Q: What does hybrid DFT (HSE06) give for TlAg3TiTe4 in P-43m?
A: The computed least direct gap is 2.17 eV, the computed band gap with spin-orbit coupling is 1.57 eV and the computed least direct gap with spin-orbit coupling is 1.95 eV.

Q: What does hybrid DFT (HSE06) give for KAsBr4 in #15?
A: The computed least direct gap is 3.55 eV and the computed band gap with spin-orbit coupling is 3.48 eV.

Task: estimate the hybrid DFT (HSE06) result for Eu3Ga2As4 in #15.
Answer: computed least direct gap 0.64 eV

Task: estimate the DFT (r2SCAN) result for zincblende indium monoarsenide.
Answer: computed least direct gap 0.08 eV
In the lab, it shows a band gap of 0.35 eV (298 K).

Task: estimate the hybrid DFT (HSE06) result for CaCd(AsO4)(OH) in #15.
Answer: computed least direct gap 4.54 eV

Task: estimate the hybrid DFT (HSE06) result for GaTi4Se8 in F-43m.
Answer: computed least direct gap 1.07 eV

Task: estimate the hybrid DFT (HSE06) result for K2LiAgF6 in #225.
Answer: computed least direct gap 2.78 eV

Task: estimate the hybrid DFT (HSE06) result for Sr2La2O5 in #64.
Answer: computed least direct gap 4.95 eV, computed band gap with spin-orbit coupling 4.91 eV, density 6.20 g/cm³ and energy above competing phases 84 meV/atom